First-principles data

Within RPBE, aragonite-type strontium carbonate is found to have a volume of the conventional unit cell (20 atoms) of 284.2 Å³. Within SevenNet-0 (machine-learned potential), hexagonal manganese monophosphide (#194) is found to have a cell volume V of 53.19 Å³ and a number of atoms in the cell of 4. Within SevenNet-l3i5 (machine-learned potential), monoclinic GeSn2N4 (#11) is found to have a cell volume of 220.8 Å³, a number of atoms in the cell of 14 and a volume per atom of 15.77 Å³. Within HSEsol, KRh2P2 (I4/mmm) is found to have a volume of the conventional unit cell (10 atoms) of 193.9 Å³ and a volume per atom of 19.39 Å³. Within DFT-r2SCAN, monoclinic AlGaAsSb (#6) is found to have a unit cell volume of 207.9 Å³, a number of formula units Z of 2 and a volume per atom of 25.99 Å³. monoclinic CuAs2 (#15) was studied in DFT-r2SCAN, where its volume of the unit cell equals 225.5 Å³ and its number of atoms in the cell equals 12. Within DFT-PBEsol, BeZn3Se4 (P-43m) is found to have a unit cell volume of 167.0 Å³ and a number of formula units Z of 1. MgZnO2 (R-3m) was studied in DFT-r2SCAN, where its volume of the conventional unit cell (hexagonal axes) equals 114.0 Å³, its number of formula units Z equals 3 and its volume per atom equals 9.503 Å³. Within SevenNet-l3i5 (machine-learned potential), CoPdGe (P-62m) is found to have a conventional cell volume (Z = 3) of 123.8 Å³. Within DFT-r2SCAN, La3Ir2Ga3 (Cmcm) is found to have a unit cell volume of 737.0 Å³ and a number of formula units Z of 4. tetragonal PbLa4Se3 (#139) was studied in DFT-r2SCAN, where its cell volume V (Z = 2) equals 490.9 Å³. monoclinic SnGeSi2O8 (#12) was studied in DFT-r2SCAN, where its volume of the conventional unit cell (24 atoms) equals 220.0 Å³. Sr2Mg5Si3 (P4mm) was studied in DFT-r2SCAN, where its volume of the conventional unit cell equals 239.4 Å³ and its number of atoms in the cell equals 10. AlNi2Cu5 (C2/m) was studied in DFT-PBEsol, where its unit cell volume equals 181.2 Å³ and its number of atoms in the cell equals 16. InBN2 (P-6m2) was studied in rev-vdW-DF2, where its conventional cell volume equals 57.87 Å³, its number of atoms in the cell equals 4 and its volume per atom equals 14.47 Å³. Within DFT (LDA), orthorhombic-II hafnium(IV) oxide is found to have a volume of the conventional unit cell (Z = 4) of 113.5 Å³.